Task: estimate the DFT (PBEsol) result for MgHfPtZn [F-43m, No. 216].
Answer: unit cell volume (Z = 4) 266.2 Å³

Q: What does DFT (r2SCAN) give for Nb3WMo [C2/m, No. 12]?
A: The volume of the unit cell (20 atoms) is 339.8 Å³ and the volume per atom is 16.99 Å³.